Calculated properties

At the r²SCAN level, Re2AlO6 [P42/mnm, tetragonal] shows an energy of formation of -2.11 eV/atom.